Computed values

When a neutral cobalt monovacancy (V(Co)) in TlCoCl₃ in P6₃/mmc (30-atom supercell, elemental reference states) is calculated with PBEsol (remark: doubtful), the formation energy is -0.13 eV.
We ran PET-OMat-S (machine-learned potential) on a neutral magnesium interstitial (Mgᵢ) in MgMnCr₄Se₈ in F4̄3m (28-atom supercell, elemental reference states) and found that its formation energy is -0.08 eV.
When a neutral copper monovacancy (V(Cu)) in 3R-CuGaO₂ (at the Cu-rich extreme) is calculated with r2SCAN, the formation energy is 0.98 eV.
When a neutral platinum monovacancy (V(Pt)) (site 1 of 4) in HfMoPt₄Si₆ in Pm (24-atom supercell, elemental reference states) is calculated with PBEsol, the formation energy is 3.01 eV.